Calculated properties

D023 Pd3In, indium 3d core state, reference: indium, in space group 139 | r²SCAN | binding energy with respect to EF 443.61 eV | XPS binding energy shift -0.29 eV | core-level shift excluding final-state screening -0.55 eV | final-state screening contribution to the chemical shift 0.26 eV